Calculated properties

## rhombohedral CuNi3 [R-3m]
GGA-PBE results
conventional cell volume (hexagonal axes, Z = 3): 133.5 Å³

## rhombohedral aluminium trifluoride
r2SCAN meta-GGA results
unit cell volume (hexagonal axes, 24 atoms): 257.8 Å³